Simulation summary

crystal, symmetry, method, result
ordered Cd₀.₈Zn₀.₂S, R3m, DFT (r2SCAN), "largest coupling of a longitudinal thickness vibration 1.0 %; largest longitudinal piezoelectric strain coefficient 5.4 pC/N; largest longitudinal piezoelectric stress coefficient 0.29 C/m²; largest transverse coefficient e31,f of a clamped film 0.31 C/m²; largest longitudinal piezoelectric voltage coefficient 63.6 mV m/N; largest harvesting figure e31,f²/ε 1.2 GPa"
Zn₃Mn₉O₁₆ (zinc manganese oxide), P-4m2, "r2SCAN+rVV10, with HSE06's ε∞", "largest coupling of a longitudinal thickness vibration 0.0 %; largest longitudinal piezoelectric voltage coefficient 4.6 mV m/N; largest harvesting figure e31,f²/ε 0.0 GPa; largest coupling of a shear thickness vibration 0.1 %"